{"compound": "TiAl5", "space_group": "Amm2", "method": "r²SCAN", "density of states within about 0.2 eV of the Fermi energy [states/eV per atom]": 0.541, "direction-averaged Drude plasma frequency [eV]": 5.435, "direction-averaged ρλ [10⁻¹⁶ Ω m²]": 11.09}
{"compound": "MgNbFe2", "space_group": "Fm-3m", "method": "HSE06", "density of states within about 0.2 eV of the Fermi energy [states/eV per atom]": 0.283, "spin polarisation in the vicinity of the Fermi level [%]": 15.56, "largest local magnetic moment (spin contribution) [μB]": 3.392}